Calculated properties

1. GeSnSSe [R3m]: vdW-DF-cx unit cell volume (hexagonal axes) 288.5 Å³, number of atoms in the cell 12, volume per atom 24.04 Å³
2. Sc2InAl2N5 [C2/m]: PET-OMat-S (machine-learned potential) conventional cell volume 424.6 Å³, number of formula units Z 4
3. MoO3·H2O [Cmc21]: r2SCAN+rVV10 unit-cell volume 285.3 Å³, number of atoms in the cell 28, volume per atom 10.19 Å³
4. PbSi5C5Sn [P3m1]: MACE-MPA-0 (machine-learned potential) unit cell volume 171.5 Å³, number of formula units Z 1
5. Sn2BaTe3 [P-3m1]: AM05 cell volume V (6 atoms) 213.5 Å³
6. Sc3ZnC [Pm-3m]: DFT (r2SCAN) unit cell volume 90.70 Å³, number of formula units Z 1, volume per atom 18.14 Å³
7. AlZn2Ni3 [P-3m1]: DFT (r2SCAN) volume of the unit cell 69.72 Å³, number of atoms in the cell 6, volume per atom 11.62 Å³
8. Fe3Co2PtNi6 [Pm]: EAM (force field) volume of the conventional unit cell 134.8 Å³, number of formula units Z 1
9. Co4PtFeMn4 [P4mm]: MACE-MPA-0 (machine-learned potential) volume of the conventional unit cell 122.3 Å³, number of atoms in the cell 10, volume per atom 12.23 Å³
10. TaNaCs2Te4 [C2/c]: r2SCAN+rVV10 unit-cell volume 1396 Å³, number of atoms in the cell 32, volume per atom 43.63 Å³
11. InAlPAs [R3m]: SCAN+rVV10 cell volume (hexagonal axes) 287.7 Å³, number of formula units Z 3
12. BeCu2SiSe4 [I-4]: DFT (r2SCAN) unit cell volume 314.4 Å³, number of formula units Z 2
13. VMg3O4 [Pm-3m]: r2SCAN+U conventional cell volume 76.40 Å³, number of atoms in the cell 8
14. Pt2VTeSe5 [Cm]: MACE-MPA-0 (machine-learned potential) unit cell volume (Z = 2) 425.0 Å³
15. braunite Mn7SiO12: rVV10 volume of the conventional unit cell 1710 Å³, number of formula units Z 8, volume per atom 10.69 Å³
16. CsLi17Nb18O36 [P-3m1]: DFT (r2SCAN) volume of the unit cell (Z = 1) 707.0 Å³, volume per atom 9.820 Å³
17. CaSiP2 [I-42d]: r2SCANh unit cell volume (16 atoms) 346.1 Å³
18. SnCd4Se5 [R-3m]: DFT (r2SCAN) unit cell volume (hexagonal axes) 714.3 Å³, number of atoms in the cell 30
19. UCuSb2 [P4/nmm]: BEEF-vdW unit cell volume (8 atoms) 185.8 Å³
20. Re2C [P63/mmc]: optB86b-vdW unit cell volume 69.48 Å³, number of formula units Z 2, volume per atom 11.58 Å³
21. Al2PAs [R3m]: DFT (PBEsol) volume of the unit cell (hexagonal axes, 12 atoms) 259.9 Å³
22. ZnCuAgGeO4 [I-4]: r2SCAN+rVV10 volume of the unit cell (Z = 2) 200.2 Å³, volume per atom 12.51 Å³
23. MoVLa2N4 [P-6m2]: PET-MAD-S 1.6 (machine-learned potential) unit cell volume 99.74 Å³, number of formula units Z 1
24. GaInSb2 [F-43m]: PET-MAD-S 1.6 (machine-learned potential) volume of the unit cell 2049 Å³, number of formula units Z 16
25. Zn2RhSr [R-3m]: DFT (r2SCAN) unit cell volume (hexagonal axes) 700.9 Å³, number of formula units Z 9
26. CuPt2Zr [I4/mmm]: SevenNet-0 (machine-learned potential) unit cell volume (8 atoms) 129.1 Å³, volume per atom 16.14 Å³
27. Al8Ni2Rh4PtIr [Imm2]: SOGGA volume of the conventional unit cell 415.2 Å³, number of atoms in the cell 32
28. ThY4N4 [I4/m]: DFT (r2SCAN) conventional cell volume (Z = 2) 307.8 Å³, volume per atom 17.10 Å³
29. TiHfN2 [R3m]: PET-MAD-S 1.6 (machine-learned potential) cell volume (hexagonal axes) 159.7 Å³, number of atoms in the cell 12
30. SrGeAs2O8 [C2/m]: CHGNet 0.3.0 (machine-learned potential) unit-cell volume (Z = 2) 332.4 Å³
31. Ge2Si3C5 [P3m1]: PET-OMat-S (machine-learned potential) cell volume 111.5 Å³, number of formula units Z 1
32. L12 Au3Pt: EAM (force field) cell volume V 65.73 Å³, number of atoms in the cell 4